Computed values

Calculations on the barium manganese oxide Ba₃MnO₅ in I4/mcm, No. 140 with r²SCAN+U (remark: has imaginary modes) yield a maximum imaginary frequency in the phonon spectrum (given as negative) of -104 cm-1, a highest phonon frequency ω_max of 785 cm-1 and a maximum ωLO(Γ) of 772 cm-1. With r2SCAN, we obtain for the (101̄0) surface plane of Mg₃Y₃IrPt₂ intermetallic in P6̄2m, No. 189 (film 12.6 angstroms in thickness) an E_surf of 1.24 J/m².